Simulation summary

HgPb3Se3Te (R3m), P = 2 GPa by HSE06 => calculated band gap Eg 0.69 eV
LaCuSb (I41md), using the LaPtSb cell parameters by HSE06 => calculated band gap Eg 0.00 eV
LiCuGa2Se2S2 (C2) by LDA => calculated band gap Eg 0.86 eV
C14H12Cl6Si2 (P-1) by B3LYP => calculated band gap Eg 5.57 eV
Sn2PbSi (P-6m2) by PBEsol+D3(BJ) => calculated band gap Eg 0.00 eV
CaSeO3 (R3c) by r²SCAN => calculated band gap Eg 3.88 eV
Na2Mg2BiP (P4mm) by HSE06 => calculated band gap Eg 0.92 eV
SrAg5 (F-43m), P = 0.5 GPa by HSE06 => calculated band gap Eg 0.00 eV
Zr6N6TeS2 (P-31m) by HSEsol => calculated band gap Eg 1.04 eV
HgCd2SSe2 (Cm) by HSE06 => calculated band gap Eg 0.79 eV
Ta2NbAl5 (I4/mmm) by HSE06 => calculated band gap Eg 0.00 eV
NiVGe (I4/mmm), on the lattice of TiVGe by SCAN => calculated band gap Eg 0.00 eV